1. CoIr2Ni5Si8 (Pm): DFT-r2SCAN minimum first-shell distance around Si 2.221 Å, maximum first-shell bond length around silicon 2.700 Å